First-principles data

Calculations on kappa-phase Hf9V4S with r2SCAN yield a Hf 5d PDOS at EF (states/eV/Hf atom) of 0.82, a V 3d PDOS at EF (states/eV/V atom) of 1.16 and a S 3p PDOS at EF (states/eV/S atom) of 0.11.
Calculations on Ba2SH2 (I4/mmm) (on the lattice of Ra2SH2) with SCAN0 yield a calculated energy band gap of 4.17 eV.